{"formula": "ZrCu2P2 (zirconium copper phosphide)", "sg": "P-3m1, trigonal", "xc": "the RPA on a reaction (on r2SCAN's orbitals)", "energy given off on taking up solid S by the RPA [eV per S atom]": 1.02}